Simulation summary

r2SCAN gives PbTi2SnO6 [P4mm, #99] a unit cell volume (10 atoms) of 133.0 Å³.
r2SCAN predicts that Sr4SnO6 [Cmce, #64] has a volume of the conventional unit cell of 701.8 Å³ and a number of formula units Z of 4.